compound & space group & theory & result \\
\hline
Ru3Pd3Ge2Si & P-6 & r²SCAN & cell volume V 131.2 Å³; number of formula units Z 1 \\
Ca3Pb & Pm-3m & GGA-PBE & cell volume V (4 atoms) 130.9 Å³; volume per atom 32.72 Å³ \\
tetragonal Ba$_{6}$CuMg & I4/mmm & PET-OMat-S (machine-learned potential) & cell volume V (16 atoms) 799.2 Å³ \\
Y2Sc5InN8 & P4/mmm & PET-MAD-S 1.6 (machine-learned potential) & cell volume V (16 atoms) 198.3 Å³ \\
tetragonal MgSe$_{2}$Sn & P4/nmm & r²SCAN & cell volume V (16 atoms) 390.9 Å³ \\
tetragonal NaPd$_{4}$Zn$_{8}$ & I4/mmm & r²SCAN & cell volume V 409.2 Å³; number of formula units Z 2 \\
Ni16GeP5 & P-1 & r²SCAN & cell volume V (Z = 1) 235.2 Å³; volume per atom 10.69 Å³ \\
chalcopyrite AgGaTe$_{2}$ & - & GGA-PBE & cell volume V 503.5 Å³; number of atoms in the cell 16 \\
cubic BaF$_{6}$Li$_{2}$Sr & Fm$\bar{3}$m & r²SCAN & cell volume V 476.8 Å³; number of atoms in the cell 40 \\
tetragonal C$_{2}$TaZr & P4/mmm & GGA-PBE & cell volume V 47.68 Å³; number of atoms in the cell 4; volume per atom 11.92 Å³ \\
orthorhombic B$_{2}$CoIr & Pmc2$_{1}$ & r²SCAN & cell volume V (Z = 2) 71.36 Å³ \\
triclinic C$_{22}$H$_{30}$NiS$_{4}$ & P$\bar{1}$ & r²SCAN+rVV10 & cell volume V 541.5 Å³; number of formula units Z 1 \\
hexagonal AgAlC$_{2}$V$_{4}$ & P$\bar{6}$m2 & GGA-PBEsol & cell volume V 95.62 Å³; number of formula units Z 1; volume per atom 11.95 Å³ \\
In6Ga3Br14 & P3 & r²SCAN+rVV10 & cell volume V 749.8 Å³; number of atoms in the cell 23 \\
A15 Mo & - & LDA & cell volume V (8 atoms) 121.8 Å³ \\
rhombohedral N$_{6}$NpTh$_{3}$ & R$\bar{3}$ & r²SCAN & cell volume V (hexagonal axes) 1024 Å³; number of atoms in the cell 60; volume per atom 17.06 Å³ \\
triclinic Ba$_{3}$Bi$_{4}$O$_{12}$Pb & P1 & PBE0 & cell volume V (Z = 1) 328.4 Å³ \\
orthorhombic Pd$_{5}$PtTi$_{6}$ & Immm & r²SCAN & cell volume V 370.3 Å³; number of atoms in the cell 24 \\
monoclinic GeO$_{8}$Si$_{3}$ & C2 & PET-OMat-S (machine-learned potential) & cell volume V 368.0 Å³; number of formula units Z 2 \\
ScAlInGaO6 & R3 & rVV10 & cell volume V (hexagonal axes) 330.9 Å³; number of atoms in the cell 30; volume per atom 11.03 Å³ \\
tetragonal HfN$_{3}$TiZr & I4mm & MACE-MPA-0 (machine-learned potential) & cell volume V 135.7 Å³; number of formula units Z 2 \\
marcasite-type RuAs2 & Pnnm & GGA-PBE & cell volume V (Z = 2) 103.4 Å³ \\
hexagonal CaLiP & P$\bar{6}$2m & PET-OMAD-S+D3(BJ) (machine-learned potential) & cell volume V (Z = 3) 160.1 Å³ \\
cubic N$_{4}$Nb$_{3}$Ti & Pm$\bar{3}$m & r²SCAN & cell volume V 83.68 Å³; number of atoms in the cell 8 \\